{"formula": "CaLiZrIn", "sg": "F-43m", "xc": "HSE06", "unit cell volume (16 atoms) [Å³]": 382.9}
{"formula": "Ga4NP2Sb", "sg": "Pmm2", "xc": "PBEsol", "unit cell volume (8 atoms) [Å³]": 155.1}
{"formula": "CSi3", "sg": "R3m", "xc": "PBEsol", "unit cell volume (hexagonal axes, 12 atoms) [Å³]": 169.8}
{"formula": "Ni₂Ag₂In₅Bi", "sg": "P3m1", "xc": "PBEsol", "unit cell volume (Z = 1) [Å³]": 206.2}
{"formula": "Sc2CuGa", "sg": "P4/mmm", "xc": "r2SCAN", "unit cell volume (4 atoms) [Å³]": 71.40}
{"formula": "AgPt₄Zn₃", "sg": "I4/mmm", "xc": "r2SCAN", "unit cell volume [Å³]": 235.8, "number of formula units Z": 2}
{"formula": "Sr₅Bi₂O₂", "sg": "P4/mmm", "xc": "optB86b-vdW", "cell volume V [Å³]": 258.0, "number of atoms in the cell": 9}
{"formula": "Ca3SiO", "sg": "Pnma", "xc": "r2SCAN", "cell volume (20 atoms) [Å³]": 417.9, "volume per atom [Å³]": 20.90}